Simulation summary

formula & space group & system & method & lowest q = 0 optical phonon frequency ν$_{opt}$ (minus sign if imaginary) [cm^-1] & average lattice thermal conductivity at 300 K [W/m-K] & κ$_{ph}$(300 K) perpendicular to the c axis [W/m-K] & lattice thermal conductivity parallel to c (300 K) [W/m-K] & mean κ$_{lat}$ of the monoisotopic crystal at T = 300 K [W/m-K] \\
\hline
Al2AsSb & R3m & +1% uniaxial strain along [11-20] & r2SCAN & 64.45 & 45.43 & 48.49 & 39.30 & 46.54 \\